DFT results

- LaTa<sub>2</sub>N<sub>4</sub> (space group Cmcm): r²SCAN lanthanum electric field gradient (V<sub>zz</sub>) -8.44 ×10²¹ V/m², La-site field-gradient asymmetry parameter 0.41, absolute value of the nuclear quadrupole coupling constant of lanthanum 42.1 MHz, highest La NQR frequency 8.85 MHz, tantalum electric field gradient (V<sub>zz</sub>) -21.8 ×10²¹ V/m², Ta-site field-gradient asymmetry parameter 0.02
- Sr2NbO4 (space group I4/mmm): r²SCAN largest atomic magnetic moment 0.31 Bohr magnetons, magnetization 0.00 T, absolute DOS spin polarization at E<sub>F</sub> 0.00 %, energetic preference for ferromagnetism over the lowest-lying alternative ordering -7.6 meV per magnetic atom
- Sr<sub>3</sub>AsP (space group P2<sub>1</sub>/c): r2SCAN+rVV10 average Bader charge of Sr 1.38 e, average Bader charge of As -2.07 e, average Bader charge of P -2.06 e
- monoclinic cupric fluoride (space group P2<sub>1</sub>/c): r²SCAN first-order pressure coefficient of the electronic gap -35.4 meV/GPa, computed ∂E<sub>g</sub>/∂(ln V) 2.85 eV, computed derivative of the smallest direct gap with respect to ln V 2.50 eV, volume scaling exponent of the magnetic moment 0.06, bulk modulus under hydrostatic loading 80.6 GPa
- Ta3As (space group Pm-3n): HSE (remark: without LO-TO splitting) highest optical phonon frequency at Γ 239 cm⁻¹
- CsH<sub>2</sub>PO<sub>3</sub> (cesium dihydrogen phosphite) (space group P2<sub>1</sub>/c): r²SCAN mean onsite force constant of the cesium atoms 33 N/m, mean onsite force constant of the hydrogen atoms 180 N/m, mean onsite force constant of the phosphorus atoms 991 N/m, mean onsite force constant of the oxygen atoms 375 N/m
- YbHgF<sub>4</sub> (space group P4/mmm): r²SCAN partial DOS of Yb 5d states at E<sub>F</sub> per eV and Yb atom 0.065, partial DOS of Yb 4f states at E<sub>F</sub> per eV and Yb atom 4.51, partial DOS of Hg 5d states at E<sub>F</sub> per eV and Hg atom 0.004, partial DOS of F 2p states at E<sub>F</sub> per eV and F atom 0.097
- TaNiB<sub>2</sub> (space group Pnma), (100) facet, a half-occupied layer of Ni termination above Ta: r²SCAN electron work function 4.33 eV
- Mo<sub>3</sub>Ni<sub>2</sub>Pt<sub>4</sub> (space group C2/m): r²SCAN partial DOS of Mo 4d states at E<sub>F</sub> per eV and Mo atom 1.14, partial DOS of Ni 3d states at E<sub>F</sub> per eV and Ni atom 0.81, partial DOS of Pt 5d states at E<sub>F</sub> per eV and Pt atom 0.43
- Ca2Rh3IrGe4 (space group P-4m2): r²SCAN ε<sub>2</sub>^inter(3 eV) 11, ε<sub>2</sub>^inter(5 eV) 6.5
- CrMnFeAs (space group F-43m): r²SCAN local magnetic moment on Cr -2.76 Bohr magnetons, local magnetic moment on Mn 3.38 Bohr magnetons, local magnetic moment on Fe 1.50 Bohr magnetons, local magnetic moment on As 0.08 Bohr magnetons
- S (sulphur) (space group P3<sub>2</sub>21): r2SCAN+rVV10 bulk modulus B<sub>0</sub> 19 GPa [observed: S (orthorhombic, Fddd): bulk modulus 7.7 GPa]